YOF(0001) (rhombohedral oxyfluoride type) with an Ag(001) overlayer by r2SCAN+rVV10 (remark: this method failed a lab check: a work of adhesion's change between two substrates) → work of separation 0.450 J/m², work of adhesion (at most twice the metal's surface energy) 0.452 J/m², contact angle 131 degrees
P₄Pr₃Rb₃S₁₆ in No. 2 by r2SCAN+rVV10 → electrons per atom (filled shells, Rb 4p) 6.0, band centre from the valence band top (filled shells, Rb 4p) -10.12 eV, electrons per atom (filled shells, Pr 5d) 1.8, electrons per atom (filled shells, P 3p) 2.8, electrons per atom (filled shells, S 3p) 4.6, band centre from the valence band top (filled shells, S 3p) -2.18 eV
CrInO₈ScW in No. 156 by LDA+U (remark: doubtful) → hole mass (harmonic mean over directions) 1.427 m_e
Br₆Mg₂Mn in No. 162 by r2SCAN+U+rVV10 → bulk over shear modulus 1.77, longitudinal sound speed 3.06 km/s, transverse sound speed 1.73 km/s, mean sound speed 1.93 km/s, Debye temperature 192 K, minimum lattice thermal conductivity 0.41 W/(m K)
4H-CSi, S-Si pair (S_C–Si_C) by HSE06 → binding energy (positive if they attract) (Fermi level at the valence band's top) -0.31 eV, binding energy (positive if they attract) (Fermi level at mid-gap) -0.01 eV, binding energy (positive if they attract) (Fermi level at the conduction band's bottom) -0.02 eV, binding energy (positive if they attract) (between neutral defects) -0.02 eV
Ca₆Mg₅Sr in No. 65 by r²SCAN (remark: metallic, and in good metals electrons carry most of the heat) → bulk over shear modulus 2.01, longitudinal sound speed 4.53 km/s, transverse sound speed 2.48 km/s, mean sound speed 2.76 km/s, Debye temperature 254 K, minimum lattice thermal conductivity 0.50 W/(m K)
BaGa₂Sn₂Sr₂ in No. 71 by r²SCAN → interband ε2 (0.5 eV) 2.9, interband ε2 (0.75 eV) 4.8, interband ε2 (1 eV) 9.4, interband ε2 (1.25 eV) 12, interband ε2 (1.5 eV) 13, interband ε2 (2 eV) 15
AgF in No. 194, (0001)-plane biaxial strain: -1.2% by HSE06 (remark: doubtful: it relaxed to a cell whose proportions differ from the given one's by over 8%; without LO-TO splitting) → highest zone-center phonon frequency 326 cm-1
Bi₂OSrTi₂ in No. 123 by r²SCAN → bulk modulus 69 GPa
La2Ir4Sn3Sb in P-4m2 by r²SCAN → interband ε2 (3 eV) 11, interband ε2 (5 eV) 8.2
Mo₃NbV₄ in No. 47 by r²SCAN → plasma frequency 6.58 eV, rms Fermi velocity 4.80 ×10⁵ m/s, resistivity times mean free path 6.24 ×10⁻¹⁶ Ω m², lowest plasma frequency 5.90 eV, highest plasma frequency 7.42 eV, resistivity times mean free path along best axis 4.88 ×10⁻¹⁶ Ω m²
KN3 in R-3m, +4.5% shear strain between [1-100] and [11-20] by HSE06 → computed band gap 5.42 eV
Mg₉Sr₃Zn₂ in No. 71 by r²SCAN → plasma frequency 4.03 eV, rms Fermi velocity 5.73 ×10⁵ m/s, resistivity times mean free path 18.6 ×10⁻¹⁶ Ω m², lowest plasma frequency 3.58 eV, highest plasma frequency 4.44 eV, resistivity times mean free path along best axis 15.9 ×10⁻¹⁶ Ω m²
HgMgSe₂ in No. 156 by r2SCAN and r2SCAN+rVV10 → electronic permittivity 6.97, ionic permittivity 5.39, refractive index 2.64, birefringence 0.159, reflectance below the gap 0.203, electronic polarisability 17.5 Å³ per formula unit
Y4C2TeSe in P-6m2 by HSE06 → computed band gap with spin-orbit coupling 0.00 eV
Y2Ga3Al3 in Pmmm by vdW-DF3-opt2 → density of states within about 0.4 eV of the Fermi level 0.360 states/eV per atom